r2SCAN meta-GGA run on hexagonal Al3IrSiSnY3 (P-6, #174) finished: energy above hull (E_hull) = 35 meV per atom, cohesive energy of the solid = 5.13 eV per atom, electronic density of states at the Fermi level N(EF) = 0.24 per eV per atom, unrenormalized Sommerfeld coefficient γ0 = 5.13 mJ/(mol K²), mass per unit volume = 6.18 g/cm³, heat of formation with spin-orbit effects included = -0.885 eV per atom
r2SCAN meta-GGA run on orthorhombic Hf-Zr-Ga compound Hf5Zr5Ga6 (Amm2, #38) finished: energy above hull (E_hull) = 0.0 meV per atom, cohesive energy of the solid = 5.39 eV per atom, electronic density of states at the Fermi level N(EF) = 0.71 per eV per atom, unrenormalized Sommerfeld coefficient γ0 = 26.6 mJ/(mol K²), mass per unit volume = 9.18 g/cm³, heat of formation with spin-orbit effects included = -0.557 eV per atom
r2SCAN meta-GGA run on monoclinic Ca-Ir-Sn compound Ca8IrSn2 (C2/m, #12) finished: energy above hull (E_hull) = 53 meV per atom, cohesive energy of the solid = 3.25 eV per atom, electronic density of states at the Fermi level N(EF) = 0.47 per eV per atom, unrenormalized Sommerfeld coefficient γ0 = 12.3 mJ/(mol K²), mass per unit volume = 3.71 g/cm³, heat of formation with spin-orbit effects included = -0.486 eV per atom
r2SCAN+rVV10 run on monoclinic palladium iridium selenide (Pd5IrSe12) (C2/m, #12) finished: energy above hull (E_hull) = 23 meV per atom, cohesive energy of the solid = 3.77 eV per atom, electronic density of states at the Fermi level N(EF) = 0.22 per eV per atom, unrenormalized Sommerfeld coefficient γ0 = 9.4 mJ/(mol K²), mass per unit volume = 7.39 g/cm³, heat of formation with spin-orbit effects included = -0.315 eV per atom
r2SCAN+U run on monoclinic rubidium plutonium fluoride (RbPu2F8) (C2/m, #12) finished: energy above hull (E_hull) = 0.0 meV per atom, electronic density of states at the Fermi level N(EF) = 0.75 per eV per atom, unrenormalized Sommerfeld coefficient γ0 = 19.6 mJ/(mol K²), mass per unit volume = 6.99 g/cm³, DOS at the Fermi level (SOC included) = 0.76 per eV per atom
r2SCAN meta-GGA run on rhombohedral Ba-Rh-Pd-Au compound Ba6RhPd2Au (R3, #146) finished: energy above hull (E_hull) = 43 meV per atom, cohesive energy of the solid = 3.37 eV per atom, electronic density of states at the Fermi level N(EF) = 0.55 per eV per atom, unrenormalized Sommerfeld coefficient γ0 = 12.9 mJ/(mol K²), mass per unit volume = 5.56 g/cm³, heat of formation with spin-orbit effects included = -0.434 eV per atom
r2SCAN meta-GGA run on orthorhombic Sc-Ir-Zn compound Sc6Ir5Zn (Immm, #71) finished: energy above hull (E_hull) = 7 meV per atom, cohesive energy of the solid = 6.12 eV per atom, electronic density of states at the Fermi level N(EF) = 0.37 per eV per atom, unrenormalized Sommerfeld coefficient γ0 = 10.6 mJ/(mol K²), mass per unit volume = 10.68 g/cm³, heat of formation with spin-orbit effects included = -0.999 eV per atom
r2SCAN meta-GGA run on triclinic Pt-Au-Zn compound PtAu7Zn4 (P-1, #2) finished: energy above hull (E_hull) = 59 meV per atom, cohesive energy of the solid = 3.15 eV per atom, electronic density of states at the Fermi level N(EF) = 0.30 per eV per atom, unrenormalized Sommerfeld coefficient γ0 = 8.4 mJ/(mol K²), mass per unit volume = 14.84 g/cm³, heat of formation with spin-orbit effects included = -0.185 eV per atom
r2SCAN+U+rVV10 run on triclinic potassium cadmium cobalt bromide (KCdCo2Br8) (P1, #1) finished: energy above hull (E_hull) = 107 meV per atom, electronic density of states at the Fermi level N(EF) = 0.24 per eV per atom, unrenormalized Sommerfeld coefficient γ0 = 6.8 mJ/(mol K²), mass per unit volume = 4.24 g/cm³
r2SCAN meta-GGA run on tetragonal Sr-Ag-Ga-Sn compound Sr2Ag4Ga3Sn (P-4m2, #115) finished: energy above hull (E_hull) = 68 meV per atom, cohesive energy of the solid = 3.00 eV per atom, electronic density of states at the Fermi level N(EF) = 0.41 per eV per atom, unrenormalized Sommerfeld coefficient γ0 = 9.8 mJ/(mol K²), mass per unit volume = 6.84 g/cm³, heat of formation with spin-orbit effects included = -0.320 eV per atom
r2SCAN meta-GGA run on CaAs2P (P-1) finished: energy above hull (E_hull) = 5 meV per atom, cohesive energy of the solid = 3.50 eV per atom, electronic density of states at the Fermi level N(EF) = 0.007 per eV per atom, unrenormalized Sommerfeld coefficient γ0 = 0.060 mJ/(mol K²), mass per unit volume = 4.09 g/cm³
r2SCAN+rVV10 run on Sr2InBi5 (I4/mmm) finished: energy above hull (E_hull) = 57 meV per atom, cohesive energy of the solid = 2.91 eV per atom, electronic density of states at the Fermi level N(EF) = 0.57 per eV per atom, unrenormalized Sommerfeld coefficient γ0 = 10.80 mJ/(mol K²), mass per unit volume = 8.90 g/cm³, heat of formation with spin-orbit effects included = -0.514 eV per atom
r2SCAN meta-GGA run on AgRhIrO6 (P-31c) finished: energy above hull (E_hull) = 83 meV per atom, cohesive energy of the solid = 4.22 eV per atom, electronic density of states at the Fermi level N(EF) = 0.58 per eV per atom, unrenormalized Sommerfeld coefficient γ0 = 12.33 mJ/(mol K²), mass per unit volume = 7.81 g/cm³, heat of formation with spin-orbit effects included = -0.623 eV per atom
r2SCAN+U run on tetragonal bismuth manganese oxide (BiMnO4) (I41md, #109) finished: energy above hull (E_hull) = 135 meV per atom, electronic density of states at the Fermi level N(EF) = 0.11 per eV per atom, unrenormalized Sommerfeld coefficient γ0 = 1.62 mJ/(mol K²), mass per unit volume = 7.42 g/cm³, heat of formation with spin-orbit effects included = -1.332 eV per atom
r2SCAN meta-GGA run on Sr2MnPd4Ge3 (P-4m2) finished: energy above hull (E_hull) = 42 meV per atom, cohesive energy of the solid = 4.16 eV per atom, electronic density of states at the Fermi level N(EF) = 0.44 per eV per atom, unrenormalized Sommerfeld coefficient γ0 = 10.4 mJ/(mol K²), mass per unit volume = 7.32 g/cm³
r2SCAN meta-GGA run on rhombohedral Ca-Ag-In-Ga compound CaAg4In2Ga (R-3m, #166) finished: energy above hull (E_hull) = 136 meV per atom, cohesive energy of the solid = 2.77 eV per atom, electronic density of states at the Fermi level N(EF) = 0.36 per eV per atom, unrenormalized Sommerfeld coefficient γ0 = 6.72 mJ/(mol K²), mass per unit volume = 7.64 g/cm³
r2SCAN meta-GGA run on tetragonal Ba-Ca-Zn compound BaCa2Zn (P4mm, #99) finished: energy above hull (E_hull) = 27 meV per atom, cohesive energy of the solid = 2.02 eV per atom, electronic density of states at the Fermi level N(EF) = 0.76 per eV per atom, unrenormalized Sommerfeld coefficient γ0 = 7.12 mJ/(mol K²), mass per unit volume = 3.09 g/cm³
r2SCAN meta-GGA run on Ac3Os2O10 (C2/m) finished: energy above hull (E_hull) = 0.0 meV per atom, cohesive energy of the solid = 6.23 eV per atom, electronic density of states at the Fermi level N(EF) = 0.28 per eV per atom, unrenormalized Sommerfeld coefficient γ0 = 9.9 mJ/(mol K²), mass per unit volume = 9.63 g/cm³, heat of formation with spin-orbit effects included = -2.550 eV per atom
r2SCAN meta-GGA run on HoAlGe (Cmcm) finished: energy above hull (E_hull) = 0.0 meV per atom, electronic density of states at the Fermi level N(EF) = 0.25 per eV per atom, unrenormalized Sommerfeld coefficient γ0 = 1.77 mJ/(mol K²), mass per unit volume = 7.37 g/cm³
r2SCAN+rVV10 run on orthorhombic barium gallium antimonide (Ba2GaSb2) (Ibam, #72) finished: energy above hull (E_hull) = 63 meV per atom, cohesive energy of the solid = 3.61 eV per atom, electronic density of states at the Fermi level N(EF) = 0.38 per eV per atom, unrenormalized Sommerfeld coefficient γ0 = 4.50 mJ/(mol K²), mass per unit volume = 5.39 g/cm³, heat of formation with spin-orbit effects included = -0.995 eV per atom
r2SCAN meta-GGA run on monoclinic Zr-Pt-Zn compound Zr2Pt2Zn3 (C2/m, #12) finished: energy above hull (E_hull) = 16 meV per atom, cohesive energy of the solid = 4.66 eV per atom, electronic density of states at the Fermi level N(EF) = 0.46 per eV per atom, unrenormalized Sommerfeld coefficient γ0 = 7.63 mJ/(mol K²), mass per unit volume = 10.79 g/cm³, heat of formation with spin-orbit effects included = -0.774 eV per atom
r2SCAN meta-GGA run on BaAuGa (P-6m2) finished: energy above hull (E_hull) = 63 meV per atom, cohesive energy of the solid = 3.44 eV per atom, electronic density of states at the Fermi level N(EF) = 0.43 per eV per atom, unrenormalized Sommerfeld coefficient γ0 = 3.06 mJ/(mol K²), mass per unit volume = 7.90 g/cm³, heat of formation with spin-orbit effects included = -0.687 eV per atom
r2SCAN meta-GGA run on monoclinic Ag-Zn-Ga compound Ag2Zn7Ga2 (C2/m, #12) finished: energy above hull (E_hull) = 79 meV per atom, cohesive energy of the solid = 1.93 eV per atom, electronic density of states at the Fermi level N(EF) = 0.24 per eV per atom, unrenormalized Sommerfeld coefficient γ0 = 6.2 mJ/(mol K²), mass per unit volume = 7.70 g/cm³
r2SCAN+rVV10 run on orthorhombic Br5ClPd2 (Amm2, #38) finished: energy above hull (E_hull) = 65 meV per atom, cohesive energy of the solid = 2.54 eV per atom, electronic density of states at the Fermi level N(EF) = 0.35 per eV per atom, unrenormalized Sommerfeld coefficient γ0 = 6.64 mJ/(mol K²), mass per unit volume = 5.09 g/cm³